orthorhombic CsRbIBr in Imm2, orthorhombic; DFT-r2SCAN; mean interatomic distance between iodine and its 6 nearest neighbouring atoms: 3.739 angstrom